At the r2SCAN+rVV10 level, calcium oxide (CaO₃) (space group Aea2, No. 41) shows a r2SCAN+rVV10 work of adhesion Wad with Ag(111) of 0.60 J/m2, an Ag(111) interface energy σ_int from r2SCAN+rVV10 of 1.35 J/m2 and a wetting ratio Wad/2γ with Ag(111) (r²SCAN+rVV10) of 0.26.